Task: estimate the PBEsol result for WMoAl10 (P312).
Answer: cell volume V (12 atoms) 181.7 Å³

Q: What does PBE give for Cu$_{4}$Nb$_{5}$Si$_{4}$ (I4/m, no. 87)?
A: The cell volume (26 atoms) is 378.6 Å³.

Task: estimate the revPBE result for rutile-type CoF$_{2}$.
Answer: unit cell volume 74.94 Å³ and number of atoms in the cell 6

Q: What does TM give for RuSi (P6$_{3}$/mmc, no. 194)?
A: The unit cell volume is 55.91 Å³, the number of formula units Z is 2 and the volume per atom is 13.98 Å³.

Task: estimate the PBEsol result for BFeSr (P4/nmm, no. 129).
Answer: unit cell volume 118.1 Å³ and number of atoms in the cell 6

Q: What does r2SCAN+U give for Fe$_{3}$H$_{6}$NaO$_{14}$S$_{2}$ (C2, no. 5)?
A: The volume of the unit cell (52 atoms) is 513.2 Å³.

Q: What does PET-OMAD-S (machine-learned potential) give for HfSiTi (P6$_{3}$/mmc, no. 194)?
A: The unit-cell volume (Z = 2) is 98.14 Å³.

Task: estimate the r2SCAN result for π-phase Cr$_{3}$NNi$_{2}$.
Answer: cell volume 258.7 Å³, number of atoms in the cell 24 and volume per atom 10.78 Å³

Task: estimate the PBE result for MgN$_{2}$Sn (Ima2, no. 46).
Answer: unit-cell volume 277.9 Å³, number of formula units Z 4 and volume per atom 17.37 Å³

Task: estimate the HISS+SOC result for Au6Ag (P4/mmm).
Answer: unit cell volume (7 atoms) 130.9 Å³

Task: estimate the SevenNet-0 (machine-learned potential) result for BaGe$_{2}$Sb$_{2}$ (C2/m, no. 12).
Answer: unit cell volume 317.3 Å³, number of formula units Z 2 and volume per atom 31.73 Å³

Q: What does r2SCAN give for CaGaRh$_{2}$Sn (P4/nmm, no. 129)?
A: The volume of the conventional unit cell is 196.2 Å³ and the number of formula units Z is 2.

Q: What does PBEsol give for GeHf$_{2}$O$_{8}$Si (I-4m2, no. 119)?
A: The volume of the conventional unit cell (24 atoms) is 268.6 Å³.

Q: What does PET-MAD-S 1.6 (machine-learned potential) give for CNNb$_{2}$ (R-3m, no. 166)?
A: The volume of the unit cell (hexagonal axes) is 134.3 Å³ and the number of formula units Z is 3.

Q: What does HSE06 give for TaNb5In2 (I4/mmm)?
A: The volume of the unit cell is 299.3 Å³ and the number of formula units Z is 2.

Q: What does r2SCAN give for Tl$_{2}$Y$_{3}$ (P4/mbm, no. 127)?
A: The volume of the conventional unit cell is 289.6 Å³ and the number of atoms in the cell is 10.